Calculated properties

Formula  Symmetry  Theory  Largest atomic magnetic moment [μB]  Saturation magnetization [T]  Energy change from FM to the most stable non-FM ordering [meV per magnetic atom]
RuScPb2O6  No. 12  r²SCAN  1.47  0.00  -76